DFT results

We ran r2SCAN+rVV10 on intermetallic In2SnBi3 (space group P2_1/m, #11) and found that its ΔE_hull is 67 meV per atom, its cohesive energy is 2.69 eV per atom, its electronic density of states at the Fermi level N(EF) is 0.48 per eV per atom, its bare electronic specific heat coefficient γ is 6.72 mJ/(mol K²), its theoretical density is 9.16 g/cm³ and its energy of formation including the spin-orbit interaction is 0.037 eV per atom.
We ran r²SCAN on intermetallic Fe3IrPt6 (space group P2_1/m, #11) and found that its ΔE_hull is 85 meV per atom, its cohesive energy is 5.72 eV per atom, its electronic density of states at the Fermi level N(EF) is 0.72 per eV per atom, its bare electronic specific heat coefficient γ is 16.9 mJ/(mol K²), its theoretical density is 17.57 g/cm³ and its energy of formation including the spin-orbit interaction is -0.185 eV per atom.
When Ag3Sn with Au on 9 of 18 Ag sites is calculated with r²SCAN, the volumetric change from elements to compound is -5.22 %, the formation energy relative to the pure elements is -0.0615 eV/atom and the energy above competing phases is 0.035 eV/atom.
We ran r²SCAN on PdAuTeO6 (space group C2/c, #15) and found that its vibrational entropy S_vib at T = 50 K is 14.4 J/(mol K), its vibrational entropy S_vib at T = 100 K is 46.8 J/(mol K), its vibrational entropy S_vib at T = 200 K is 114.3 J/(mol K), its vibrational entropy S_vib at T = 298 K is 174.6 J/(mol K), its vibrational entropy S_vib at T = 600 K is 307.8 J/(mol K) and its vibrational entropy S_vib at T = 1000 K is 417.6 J/(mol K).
When intermetallic WRh (space group P4/mmm, #123) is calculated with PBEsol+DMFT, the electronic specific-heat coefficient γ is 2.346 mJ/(mol K²).
When intermetallic TaNbNi (space group Ima2, #46) is calculated with PBEsol+DMFT, the electronic specific-heat coefficient γ is 9.273 mJ/(mol K²).
When the zirconium nickel germanide ZrNiGe (space group Pnma, #62) (+1% [010] uniaxial strain) is calculated with PBEsol+DMFT, the electronic specific-heat coefficient γ is 1.989 mJ/(mol K²).
When Tl2Ag2F7 (space group Cmmm) is calculated with r²SCAN, the ΔE_hull is 75 meV per atom, the cohesive energy is 3.11 eV per atom, the electronic density of states at the Fermi level N(EF) is 0.11 per eV per atom, the bare electronic specific heat coefficient γ is 2.8 mJ/(mol K²), the theoretical density is 7.50 g/cm³ and the energy of formation including the spin-orbit interaction is -1.623 eV per atom.
We ran r²SCAN on intermetallic MoZnAl2 (space group I4/mmm, #139) and found that its ΔE_hull is 0.0 meV per atom, its cohesive energy is 3.87 eV per atom, its electronic density of states at the Fermi level N(EF) is 0.07 per eV per atom, its bare electronic specific heat coefficient γ is 0.64 mJ/(mol K²) and its theoretical density is 6.11 g/cm³.
When Hf2TaVS8 (space group P3m1) (on the lattice of Hf2TaZrS8) is calculated with PBEsol+DMFT, the electronic specific-heat coefficient γ is 45.96 mJ/(mol K²).
When MgNi12B5 (space group Immm) is calculated with r²SCAN, the ΔE_hull is 95 meV per atom, the cohesive energy is 5.12 eV per atom, the electronic density of states at the Fermi level N(EF) is 0.43 per eV per atom, the bare electronic specific heat coefficient γ is 18.2 mJ/(mol K²) and the theoretical density is 7.79 g/cm³.
We ran r²SCAN on intermetallic SrMg11Rh (space group C2/m, #12) and found that its ΔE_hull is 42 meV per atom, its cohesive energy is 2.12 eV per atom, its electronic density of states at the Fermi level N(EF) is 0.53 per eV per atom, its bare electronic specific heat coefficient γ is 16.2 mJ/(mol K²) and its theoretical density is 2.53 g/cm³.